Simulation summary

cubic GaP(111)B/cubic AlAs(111)A, fit 3 | r2SCAN+rVV10 | W_sep: 2.49 J/m^2 | shortest interfacial contact distance: 2.36 angstrom | potential energy step across the interfacial dipole layer: 0.41 eV